{"compound": "A-site-ordered perovskite HoCu3Fe4O12", "space_group": "Im-3, no. 204", "method": "r2SCAN linear response", "spin-wave bandwidth (linear response) [meV]": 100, "Weiss constant θ from linear-response Jij [K]": -877, "magnon velocity from linear response [km/s]": 31.3}
{"compound": "Sr3V2H2O5", "space_group": "I4/mmm", "method": "r2SCAN", "ρ [g/cm3]": 4.64, "signed distance to the hull of all other phases (positive above) [meV per atom]": 75, "atomisation energy per atom [eV per atom]": 5.14, "density of states at the Fermi energy [per eV per atom]": 0.17}
{"compound": "Ag2CuIn", "space_group": "I-4m2, no. 119", "method": "PBEsol", "density of electronic states g(E) within roughly 0.2 eV on either side of the Fermi level [states/eV per atom]": 0.290, "modulus of rigidity (Hill average) [GPa]": 25.15, "Young's modulus (Voigt–Reuss–Hill average) [GPa]": 70.22, "second-order elastic constant C11 [GPa]": 124.3, "second-order elastic constant C12 [GPa]": 104.4, "second-order elastic constant C13 [GPa]": 107.5}
{"compound": "MgPtI6", "space_group": "P-31m, no. 162", "method": "r2SCAN+rVV10", "heat of formation [eV per atom]": -0.52}
{"compound": "GaAs with 10^18.3 beryllium dopant atoms per cubic centimetre, synthesized at 600 °C with the anion share set to 0.5", "method": "r2SCAN", "remark": "in holes, at the solubility limit", "log10 of the doping limit in cm⁻³": 20.37}
{"compound": "CdSeO4", "space_group": "Cmcm", "method": "r2SCAN", "net magnetic moment μ [Bohr magnetons per atom]": 0.00}
{"compound": "ferroelectric LiNbO3", "space_group": "R3c", "system": "at 16 GPa", "method": "PBEsol", "computed direct gap Eg,dir [eV]": 3.697, "expt.": "LiNbO3 (R3c) at ambient pressure: smallest direct gap 4.0 eV (single crystal, 298 K, direct transition)"}
{"compound": "Mo2PtAg", "space_group": "Pmm2", "system": "-3.6% uniaxial strain along [010]", "method": "PET-OMat-S (machine-learned potential)", "E_strain [meV per atom]": 20.09, "uniaxial tensile stress (negative in compression) [GPa]": -11.38}